Calculated properties

| Compound | Space group | System | Method | Result |
|---|---|---|---|---|
| ZnVTi₂C | P4/mmm, No. 123 | - | r2SCAN+SOC | orbital moment μL of V for spins parallel to the a axis -0.021 μB; V orbital magnetic moment (spin quantization axis along b) -0.018 μB |
| AuCuCaSr | Amm2, No. 38 | - | r2SCAN | C11 68.2 GPa; C12 31.9 GPa; C13 31.4 GPa; C22 57.5 GPa; C23 29.6 GPa; C33 55.3 GPa |
| Y2Te4O11 | C2/c | - | PBE0 | calculated energy gap 5.46 eV |
| Sn₂Ti | Fddd, No. 70 | (010) surface, t_film = 9.7 Å | r2SCAN | N(E) within ~0.2 eV of EF 0.732 states/eV per atom |